Calculated properties

[r²SCAN+rVV10] Ca2SnSe4 (Pnma), 119Sn Mössbauer spectrum: Sn isomer shift relative to CaSnO3 or SnO2 = 1.49 mm/s, Mössbauer quadrupole splitting of tin = 0.23 mm/s, electric field gradient V_zz at Sn = -2.75 ×10²¹ V/m², EFG asymmetry parameter η at the Sn site = 0.32
[r²SCAN] HfSnS3 (P2_1/c): calculated VBM–CBM gap = 1.48 eV
[r²SCAN+rVV10 with HSE06 band edges] KSb (P2_1/c), Ge incorporated on the Sb sublattice (GeSb), Wyck. 4e, frac. coords [0.32, 0.6, 0.29]: zero-phonon line for hole capture in charge state -1 = 0.80 eV, relaxation energy E_rel (hole capture, initial charge -1) = 0.15 eV, average phonon energy ⟨ħω⟩ for hole trapping at a defect of charge -1 = 14 meV, lower-bound estimate of the Huang–Rhys parameter S for hole trapping in charge state -1 = 11.2, classical hole capture barrier (q = -1) = 0.70 eV, peak emission energy E_em for hole capture at charge -1 (if radiative) = 0.65 eV
[r²SCAN] UPd2Ge2(101) (I4/mmm), terminated by half a plane of U over Pd: outward displacement of the outermost U atoms relative to the slab centre = -0.41 Å
[r²SCAN on a learned potential's paths] V5Ir (Cmmm), vacancy-mediated vanadium self-diffusion, path: the easiest that leads in all three directions: E_m (3D) = 1.28 eV
[r²SCAN] ScMg4Au5 (P4/mmm): bare intraband plasma frequency ħω_p = 6.82 eV, minimum unscreened ħω_p over polarizations = 6.43 eV, quasi-static Q_LSPR (−ε_1/ε_2) at 633 nm = 1.4, solar absorptance of an opaque sample = 20 %, visible light transmittance of a 10 nm film = 27 %, hyperbolic bandwidth = 0.00 eV
[HSE] Hf4NbC2N3 (I4mm), neutral C vacancy defect (VC) (next to 2 Hf and 4 Nb), 50-atom cell, μ_i = μ_i(pure element) (remark: doubtful: it includes the strain energy of another functional's geometry): defect formation enthalpy ΔH_f = 0.75 eV
[r²SCAN] TaCuSi2 (P4/nmm): rigidity modulus = 112 GPa, Young's modulus of elasticity = 278 GPa, Poisson ratio = 0.24, mass density = 9.00 g/cc, bulk modulus −V(∂P/∂V) = 180 GPa, universal elastic anisotropy index = 0.26